Calculated properties

At the r²SCAN level, As2SZr6 (space group C2/m, No. 12) shows an energy above the convex hull of 41 meV atom⁻¹, an E_coh of 5.85 eV/atom, an electronic density of states at the Fermi level N(EF) of 0.71 per eV per atom, a Sommerfeld parameter γ from the bare DOS at EF of 15.12 mJ/(mol K²) and a mass density of 6.70 g/cc. According to r2SCAN+rVV10, SeTe (space group I4/mmm, No. 139) has an energy above the convex hull of 88 meV atom⁻¹, an E_coh of 2.53 eV/atom, an electronic density of states at the Fermi level N(EF) of 0.34 per eV per atom, a Sommerfeld parameter γ from the bare DOS at EF of 1.60 mJ/(mol K²), a mass density of 6.30 g/cc and a formation enthalpy with spin-orbit coupling of 0.070 eV/atom.